DFT results

[r2SCAN+rVV10 shifted to the HSE06 gap] SrPtBr4 (I-4m2): RI at 589 nm (polarization ⊥ c) = 2.11, n (E ∥ c, λ = 589 nm) = 1.80
[r2SCAN+rVV10 shifted to the HSE06 gap] CdAl4S7 (Pmn2_1): refractive index along the a axis at 589 nm = 2.18, nb(589 nm) = 2.13, n (E ∥ c, λ = 589 nm) = 2.08
[r2SCAN+U shifted to the HSE06 gap] Sr2V3O8(OH) (P2_1/m): nb(589 nm) = 1.97, refractive index n for 589 nm light polarised nearly normal to the b–c plane = 1.99, refractive index at 589 nm at 6° to the c axis = 2.08
[r2SCAN shifted to the HSE06 gap] RbNaNiP2 (Cmcm): refractive index along the a axis at 589 nm = 2.93, nb(589 nm) = 3.33, n (E ∥ c, λ = 589 nm) = 4.45
[r2SCAN shifted to the HSE06 gap] Sr2Pb2YCu3O8 (Pmna): refractive index along the a axis at 589 nm = 2.69, nb(589 nm) = 2.43, n (E ∥ c, λ = 589 nm) = 2.68
[r2SCAN shifted to the HSE06 gap] SrGd2O4 (Pnma): refractive index along the a axis at 589 nm = 1.98, nb(589 nm) = 2.03, n (E ∥ c, λ = 589 nm) = 2.01
[r2SCAN+U shifted to the HSE06 gap] SrLaMo2O8 (I-4): RI at 589 nm (polarization ⊥ c) = 2.12, n (E ∥ c, λ = 589 nm) = 1.96
[r2SCAN shifted to the HSE06 gap] Y4MnS7 (Cm): index of refraction at 589 nm for light polarized perpendicular to the ab-plane = 2.64, principal refractive index at 589 nm (4° from a) = 2.68, RI at 589 nm (vibration direction 4° from b) = 2.71
[r2SCAN+rVV10 shifted to the HSE06 gap] CHAgO2 (Pccn): refractive index along the a axis at 589 nm = 1.78, nb(589 nm) = 1.92, n (E ∥ c, λ = 589 nm) = 1.81
[r2SCAN+rVV10 shifted to the HSE06 gap] C8H20I4N2Pb (P21/c): refractive index along a* (λ = 589 nm) = 2.02, nb(589 nm) = 2.15, n (E ∥ c, λ = 589 nm) = 2.16
[r2SCAN shifted to the HSE06 gap] GaSbO3 (Pcca): refractive index along the a axis at 589 nm = 2.26, nb(589 nm) = 2.23, n (E ∥ c, λ = 589 nm) = 2.09
[r2SCAN shifted to the HSE06 gap] SrTaSbO6 (P-31c): RI at 589 nm (polarization ⊥ c) = 1.94, n (E ∥ c, λ = 589 nm) = 1.83
[r2SCAN+rVV10 shifted to the HSE06 gap] C12H12Cl4N2Pt (P-1): refractive index at 589 nm at 46° to the c axis = 1.73, RI at 589 nm (vibration direction 38° from b) = 2.09, refractive index n for 589 nm light polarised nearly normal to the b–c plane = 2.51
[r2SCAN+U+rVV10 shifted to the HSE06 gap] Cs2InTiCl6 (Immm): refractive index along the a axis at 589 nm = 2.01, nb(589 nm) = 2.01, n (E ∥ c, λ = 589 nm) = 2.00
[r2SCAN+U shifted to the HSE06 gap] FrEuMo2O8 (P-3m1): RI at 589 nm (polarization ⊥ c) = 1.70, n (E ∥ c, λ = 589 nm) = 1.71
[r2SCAN+U shifted to the HSE06 gap] Mn2TiSnO6 (R3): RI at 589 nm (polarization ⊥ c) = 2.24, n (E ∥ c, λ = 589 nm) = 2.18